{"formula": "Ba4SnS5", "sg": "I4/m", "xc": "GGA-PBEsol", "unit cell volume [Å³]": 608.9, "number of atoms in the cell": 20, "volume per atom [Å³]": 30.45}